formula & symmetry & case & theory & remark & result \\
\hline
indium gallium sulfide In$_{3}$GaS$_{6}$ & P1, no. 1 & - & DFT (r2SCAN) & - & electron effective mass 0.24 electron masses \\
Al$_{2}$TeSBr$_{2}$ & P$\bar{1}$, no. 2 & - & DFT-LDA & doubtful & electron effective mass 0.48 electron masses \\
barium erbium silver telluride BaErAgTe$_{3}$ & Cmcm, no. 63 & - & r2SCAN+rVV10 & - & volume 31.6 Å³ per atom \\
MoC & Cmcm & at 12 GPa & HSE12 & - & volume 10.3 Å³ per atom \\